SnRh2Y (space group I4/mmm)
functional: r²SCAN-L
average DOS within approximately ±0.2 eV of the Fermi level: 0.406 states/eV per atom
average band velocity magnitude at EF: 5.373 10⁵ m/s

CdBaSr2 (space group P4mm)
functional: SevenNet-0 (machine-learned potential)
softest optical mode frequency at q = 0 (negative if unstable): 32.95 cm-1

Si0.8Al0.2O0.271N1.086 glass
functional: r²SCAN+rVV10
remark: a learned potential made the glass; this method failed its lab check; its conductivities tend to be low
AF thermal conductivity at 100 K: 0.493 W/(m K)
AF thermal conductivity at 150 K: 0.801 W/(m K)
AF thermal conductivity at 200 K: 1.04 W/(m K)
AF thermal conductivity at 250 K: 1.22 W/(m K)
AF thermal conductivity at 400 K: 1.54 W/(m K)
AF thermal conductivity at 500 K: 1.64 W/(m K)

colquiriite-type GaCaLiF6
functional: r²SCAN shifted to the HSE06 gap
RI (long-wavelength limit): 1.42
high-frequency dielectric constant: 2.03
refractive index at a wavelength of 589 nm: 1.43
birefringence Δn at long wavelengths: 0.002
optical anisotropy Δn (589 nm): 0.002
Abbe coefficient: 110

MnYGe (space group Pnma)
functional: DFT (r2SCAN)
calculated E_gap: 0.0 eV

C28H28Cl2Sn2 (space group P-1)
functional: r²SCAN+rVV10
B/G ratio: 2.71
P-wave velocity VP: 2.87 km s⁻¹
speed of sound (transverse waves): 1.43 km s⁻¹
Debye sound velocity vD: 1.60 km s⁻¹
θD: 217 K
minimum lattice thermal conductivity κ_min: 0.66 W/(m K)

Al (111) grown on Sr2Si (010)
functional: r²SCAN+rVV10
remark: this method failed a lab check: work of separation
ideal work of separation: 1.44 J/m^2

ordered BaTe0.5Se0.375S0.125 (space group R-3m)
functional: r²SCAN+rVV10
atomic volume: 39 Å³ per atom

Co4AcYB4 (space group P4/mmm)
functional: DFT (r2SCAN)
Y 4d PDOS at EF (states/eV/Y atom): 0.43
Ac 6d PDOS at EF (states/eV/Ac atom): 0.54
Ac 5f PDOS at EF (states/eV/Ac atom): 0.14
Co 3d PDOS at EF (states/eV/Co atom): 0.44
B 2p PDOS at EF (states/eV/B atom): 0.16

Hf4BN (space group Cmmm)
functional: DFT-PBEsol
softest optical mode frequency at q = 0 (negative if unstable): 35.24 cm-1
λep: 0.438
conduction-electron mean free path at 300 K: 3.991 nm

Al5Fe2Ge3 (space group R-3m)
functional: DFT (r2SCAN)
total magnetic moment per atom: 0.0 μB per atom

BiCrO4 (space group P21/c)
functional: r²SCAN+U+rVV10
Cr–O nearest-neighbor distance: 1.65 Å
Bi–O nearest-neighbor distance: 2.24 Å

GaO (space group Pbca)
functional: hybrid DFT (HSE06)
K_HSE06: 87 GPa
shear modulus (HSE06): 50 GPa
modulus of elasticity (HSE06): 125 GPa

bcc Cr (311), 6.4 Å thick film
functional: HSE12s
average DOS within approximately ±0.2 eV of the Fermi level: 0.624 states/eV per atom

WNb3S6 (space group P6322)
functional: DFT (r2SCAN)
magnitude of the W spin magnetic moment with spin-orbit coupling: 0.51 μB

ReMgN3 (space group C2/c)
functional: DFT (r2SCAN)
density ρ: 6.25 g cm⁻³
cohesion energy: 5.13 eV atom⁻¹